Calculated properties

- intermetallic Fe5Mn3Pt2 (R-3m): PBE (remark: another spin order may be lower) magnetic moment 18.45 μB/formula unit
- SrCrCoPdP3 (P4mm): r2SCAN magnetic moment 0.00 μB/formula unit